DFT results

DFT-r2SCAN predicts that CaBe$_{13}$ (Fm$\bar{3}$c) has a resistivity temperature coefficient α at 300 K of 0.58 % per K, a ρ(77 K) of 0.33 uOhm cm, a 300 K resistivity of a 8 nm line along the most conductive of the three axes of 55 uOhm cm, a current-weighted MFP at 300 K of 22 nm, a τ$_{Drude}$ (300 K) of 33 fs and an electronic contribution to the thermal conductivity at 300 K (Wiedemann–Franz law) of 46 W/m·K.

PBEsol with spin–orbit coupling predicts that Hf$_6$PtAl$_2$ (P$\bar{6}$2m) has a resistivity temperature coefficient α at 300 K of 0.34 % per K, a ρ(77 K) of 23 uOhm cm, a 300 K resistivity of a 8 nm line along the most conductive of the three axes of 52 uOhm cm, a current-weighted MFP at 300 K of 1.7 nm, a τ$_{Drude}$ (300 K) of 3.5 fs and an electronic contribution to the thermal conductivity at 300 K (Wiedemann–Franz law) of 7.1 W/m·K.